RuMn3Ag2 (space group Pm)
functional: DFT-PBEsol
unit cell volume: 86.12 Å³
number of atoms in the cell: 6

cadmium aluminum indium telluride CdAlInTe₄ (space group I4̄)
functional: DFT (r2SCAN)
unit cell volume (14 atoms): 482.2 Å³

CuAu-type copper gallium telluride
functional: r²SCAN+rVV10
unit cell volume: 107.6 Å³
number of atoms in the cell: 4
volume per atom: 26.90 Å³

copper platinum fluoride CuPtF₆ (space group P1̄)
functional: hybrid DFT (HSE06)
unit cell volume (Z = 2): 205.3 Å³
volume per atom: 12.83 Å³

sodium manganese titanium oxide NaMnTiO₄ (space group Pnma)
functional: PBE+U
unit cell volume: 317.8 Å³
number of formula units Z: 4

Hg₂Zn₂SeTe₃ (space group Pm)
functional: Stillinger-Weber (force field)
unit cell volume: 236.2 Å³
number of formula units Z: 1

Na4Ga3Ge3O12(BH4) (space group P-43n)
functional: DFT (r2SCAN)
unit cell volume: 753.3 Å³
number of formula units Z: 2

GaAl5P5As (space group Cm)
functional: GFN1-xTB (tight binding)
unit cell volume: 518.6 Å³
number of formula units Z: 2

Ga₂STe₂ (space group I4₁md)
functional: hybrid DFT (HSE06)
unit cell volume (20 atoms): 691.6 Å³
volume per atom: 34.58 Å³

Na₂BaBi₂ intermetallic (space group R3̄m)
functional: HSE06+D3
unit cell volume (hexagonal axes, Z = 3): 482.6 Å³

SnSb4Te7 (space group P-3m1)
functional: DFT (LDA)
unit cell volume: 374.9 Å³
number of formula units Z: 1
volume per atom: 31.24 Å³

SrCaScVO6 (space group I-4)
functional: DFT-PBEsol
unit cell volume (20 atoms): 233.9 Å³